Computed values

We ran HSE06 on C on O's site next to interstitial Cu in monoclinic HfO2 (space group P21/c) (remark: C_O–Cu_i(+7) may not be converged; a level of C_O–Cu_i may be missing) and found that its M<sub>tot</sub> (q = +7) is 0 μ_B.